Calculated properties

We ran r2SCAN+rVV10 shifted to the HSE06 gap on Ta4GaTe6Se2 in Imm2, No. 44 and found that its calculated onset above band gap is 0.45 eV, its onset of direct absorption at 10 per μm is 1.18 eV, its direct absorption at 589 nm is 22 per μm and its efficiency of an ideal solar cell 0.5 μm thick by direct absorption is 15.6 %.
When AlYSe3 in Cmc21, No. 36 is calculated with r2SCAN+rVV10 shifted to the HSE06 gap, the calculated onset above band gap is 0.27 eV, the onset of direct absorption at 10 per μm is 3.42 eV, the direct absorption at 589 nm is 0.00 per μm and the efficiency of an ideal solar cell 0.5 μm thick by direct absorption is 5.4 %.
When TiRbBr3 in P-1, No. 2 is calculated with r2SCAN+U+rVV10 shifted to the HSE06 gap, the calculated onset above band gap is 1.02 eV, the onset of direct absorption at 10 per μm is 4.25 eV, the direct absorption at 589 nm is 0.00 per μm and the efficiency of an ideal solar cell 0.5 μm thick by direct absorption is 2.2 %.
When PdPb2CsBr8 in P-1, No. 2 is calculated with r2SCAN+rVV10 shifted to the HSE06 gap, the calculated onset above band gap is 0.13 eV, the onset of direct absorption at 10 per μm is 1.50 eV, the direct absorption at 589 nm is 12 per μm and the efficiency of an ideal solar cell 0.5 μm thick by direct absorption is 24.4 %.
When Co5CuLi4O12 in C2/m, No. 12 is calculated with r2SCAN+U shifted to the HSE06 gap, the calculated onset above band gap is 0.05 eV, the onset of direct absorption at 10 per μm is 1.30 eV, the direct absorption at 589 nm is 21 per μm and the efficiency of an ideal solar cell 0.5 μm thick by direct absorption is 30.4 %.
We ran r2SCAN shifted to the HSE06 gap on Ta8O45S8 in R-3, No. 148 and found that its calculated onset above band gap is 0.03 eV, its onset of direct absorption at 10 per μm is 5.01 eV, its direct absorption at 589 nm is 0.00 per μm and its efficiency of an ideal solar cell 0.5 μm thick by direct absorption is 4.4 %.
We ran r2SCAN+rVV10 shifted to the HSE06 gap on AgLuBaSe3 in Cmcm, No. 63 and found that its calculated onset above band gap is 0.48 eV, its onset of direct absorption at 10 per μm is 3.70 eV, its direct absorption at 589 nm is 0.00 per μm and its efficiency of an ideal solar cell 0.5 μm thick by direct absorption is 8.9 %.
When AgLa5Te8 in I-4, No. 82 is calculated with r2SCAN+rVV10 shifted to the HSE06 gap, the calculated onset above band gap is 0.19 eV, the onset of direct absorption at 10 per μm is 2.09 eV, the direct absorption at 589 nm is 11 per μm and the efficiency of an ideal solar cell 0.5 μm thick by direct absorption is 25.9 %.
When Cu3(P2O7)2 in P-1 is calculated with r2SCAN shifted to the HSE06 gap, the calculated onset above band gap is 0.11 eV, the onset of direct absorption at 10 per μm is 1.96 eV and the efficiency of an ideal solar cell 0.5 μm thick by direct absorption is 23.9 %.
We ran r2SCAN+rVV10 shifted to the HSE06 gap on CsAsH2 in Pmmn, No. 59 and found that its calculated onset above band gap is 0.05 eV, its onset of direct absorption at 10 per μm is 3.76 eV, its direct absorption at 589 nm is 0.00 per μm and its efficiency of an ideal solar cell 0.5 μm thick by direct absorption is 10.7 %.
We ran r2SCAN shifted to the HSE06 gap on Ag3PS4 in Pmn21 and found that its calculated onset above band gap is 0.43 eV, its onset of direct absorption at 10 per μm is 3.56 eV, its direct absorption at 589 nm is 0.00 per μm and its efficiency of an ideal solar cell 0.5 μm thick by direct absorption is 7.8 %.
When K2NbBr6 (potassium hexabromoniobate(IV)) in I4/mmm, No. 139 is calculated with r2SCAN+rVV10 shifted to the HSE06 gap, the calculated onset above band gap is 0.49 eV, the onset of direct absorption at 10 per μm is 3.33 eV, the direct absorption at 589 nm is 0.14 per μm and the efficiency of an ideal solar cell 0.5 μm thick by direct absorption is 8.7 %.
When GaHTe in Cm, No. 8 is calculated with r2SCAN+rVV10 shifted to the HSE06 gap, the calculated onset above band gap is 0.79 eV, the onset of direct absorption at 10 per μm is 3.04 eV, the direct absorption at 589 nm is 0.00 per μm and the efficiency of an ideal solar cell 0.5 μm thick by direct absorption is 8.0 %.
When MoNaRbS4 in P21/m, No. 11 is calculated with r2SCAN+rVV10 shifted to the HSE06 gap, the calculated onset above band gap is 0.30 eV, the onset of direct absorption at 10 per μm is 2.60 eV, the direct absorption at 589 nm is 0.00 per μm and the efficiency of an ideal solar cell 0.5 μm thick by direct absorption is 12.1 %.
When Mo2WTe6 in P3m1, No. 156 is calculated with r2SCAN shifted to the HSE06 gap + spin-orbit coupling, the calculated onset above band gap is 0.27 eV, the onset of direct absorption at 10 per μm is 1.69 eV, the direct absorption at 589 nm is 29 per μm and the efficiency of an ideal solar cell 0.5 μm thick by direct absorption is 24.5 %.
When LaBiO2Te in I4mm is calculated with r2SCAN shifted to the HSE06 gap, the calculated onset above band gap is 0.40 eV, the onset of direct absorption at 10 per μm is 2.17 eV, the direct absorption at 589 nm is 7.8 per μm and the efficiency of an ideal solar cell 0.5 μm thick by direct absorption is 19.5 %.
We ran r2SCAN shifted to the HSE06 gap on PtLaRbO3 in C2/m, No. 12 and found that its calculated onset above band gap is 1.35 eV, its onset of direct absorption at 10 per μm is 3.93 eV, its direct absorption at 589 nm is 0.00 per μm and its efficiency of an ideal solar cell 0.5 μm thick by direct absorption is 1.2 %.
When Sr3Ag2Fe2O5S2 in I4/mmm is calculated with r2SCAN shifted to the HSE06 gap, the calculated onset above band gap is 0.04 eV, the onset of direct absorption at 10 per μm is 2.74 eV, the direct absorption at 589 nm is 0.00 per μm and the efficiency of an ideal solar cell 0.5 μm thick by direct absorption is 11.3 %.
We ran r2SCAN shifted to the HSE06 gap on V2Pd2O7 in C2/c, No. 15 and found that its calculated onset above band gap is 0.18 eV, its onset of direct absorption at 10 per μm is 3.03 eV, its direct absorption at 589 nm is 0.00 per μm and its efficiency of an ideal solar cell 0.5 μm thick by direct absorption is 6.5 %.
When GaCe2LiS5 in Cmc21, No. 36 is calculated with r2SCAN shifted to the HSE06 gap, the calculated onset above band gap is 0.25 eV, the onset of direct absorption at 10 per μm is 4.27 eV, the direct absorption at 589 nm is 0.00 per μm and the efficiency of an ideal solar cell 0.5 μm thick by direct absorption is 13.7 %.
We ran r2SCAN+U shifted to the HSE06 gap on Ti2MgO4 in Imma, No. 74 and found that its calculated onset above band gap is 0.11 eV, its onset of direct absorption at 10 per μm is 2.70 eV, its direct absorption at 589 nm is 0.00 per μm and its efficiency of an ideal solar cell 0.5 μm thick by direct absorption is 14.6 %.
We ran r2SCAN shifted to the HSE06 gap on Cu3O6As in Cmc21, No. 36 and found that its calculated onset above band gap is 0.21 eV, its onset of direct absorption at 10 per μm is 2.80 eV, its direct absorption at 589 nm is 0.00 per μm and its efficiency of an ideal solar cell 0.5 μm thick by direct absorption is 7.5 %.
When TaK2CsPo4 in I-42m, No. 121 is calculated with r2SCAN+rVV10 shifted to the HSE06 gap, the calculated onset above band gap is 0.05 eV, the onset of direct absorption at 10 per μm is 2.16 eV, the direct absorption at 589 nm is 8.9 per μm and the efficiency of an ideal solar cell 0.5 μm thick by direct absorption is 28.8 %.
When SmTlTe2 in R-3m, No. 166 is calculated with r2SCAN+rVV10 shifted to the HSE06 gap (remark: 4f levels left out), the calculated onset above band gap is 1.36 eV, the onset of direct absorption at 10 per μm is 2.82 eV, the direct absorption at 589 nm is 0.069 per μm and the efficiency of an ideal solar cell 0.5 μm thick by direct absorption is 5.3 %.
We ran r2SCAN+rVV10 shifted to the HSE06 gap on Rb8Bi2Se in Immm and found that its calculated onset above band gap is 0.24 eV, its onset of direct absorption at 10 per μm is 2.00 eV, its direct absorption at 589 nm is 15 per μm and its efficiency of an ideal solar cell 0.5 μm thick by direct absorption is 15.9 %.
We ran r2SCAN shifted to the HSE06 gap + spin-orbit coupling on AgSbSeS in R3m, No. 160 and found that its calculated onset above band gap is 0.26 eV, its onset of direct absorption at 10 per μm is 1.92 eV, its direct absorption at 589 nm is 13 per μm and its efficiency of an ideal solar cell 0.5 μm thick by direct absorption is 23.2 %.
We ran r2SCAN+rVV10 shifted to the HSE06 gap on Ag2IF·H2O in P21, No. 4 and found that its calculated onset above band gap is 0.08 eV, its onset of direct absorption at 10 per μm is 3.35 eV, its direct absorption at 589 nm is 0.00 per μm and its efficiency of an ideal solar cell 0.5 μm thick by direct absorption is 14.7 %.
We ran r2SCAN+U shifted to the HSE06 gap on MnFe2P3O12 in C2/c, No. 15 and found that its calculated onset above band gap is 0.07 eV, its onset of direct absorption at 10 per μm is 2.57 eV, its direct absorption at 589 nm is 0.00 per μm and its efficiency of an ideal solar cell 0.5 μm thick by direct absorption is 15.9 %.
We ran r2SCAN+U shifted to the HSE06 gap on MoCdF6 in R-3, No. 148 and found that its calculated onset above band gap is 2.58 eV, its onset of direct absorption at 10 per μm is 5.65 eV, its direct absorption at 589 nm is 0.00 per μm and its efficiency of an ideal solar cell 0.5 μm thick by direct absorption is 1.8 %.
When Co5NiO12 in P-1, No. 2 is calculated with r2SCAN+U+rVV10 shifted to the HSE06 gap, the calculated onset above band gap is 0.30 eV, the onset of direct absorption at 10 per μm is 2.73 eV, the direct absorption at 589 nm is 0.00 per μm and the efficiency of an ideal solar cell 0.5 μm thick by direct absorption is 12.4 %.
We ran r2SCAN+rVV10 shifted to the HSE06 gap on Cs2AgP in Cmcm and found that its calculated onset above band gap is 0.25 eV, its onset of direct absorption at 10 per μm is 2.33 eV, its direct absorption at 589 nm is 3.2 per μm and its efficiency of an ideal solar cell 0.5 μm thick by direct absorption is 24.3 %.
When CsMg3ZnAs3 in Pmm2 is calculated with r2SCAN+rVV10 shifted to the HSE06 gap, the calculated onset above band gap is 0.20 eV, the onset of direct absorption at 10 per μm is 2.82 eV, the direct absorption at 589 nm is 2.9 per μm and the efficiency of an ideal solar cell 0.5 μm thick by direct absorption is 21.6 %.